First-principles data

DySH (P-6m2) was studied in MACE-MPA-0 (machine-learned potential), where its unit cell volume (Z = 1) equals 45.62 Å³.
Within r2SCANh, triclinic AcBi12Sc11O36 (P1, #1) is found to have a unit cell volume of 836.4 Å³ and a number of formula units Z of 1.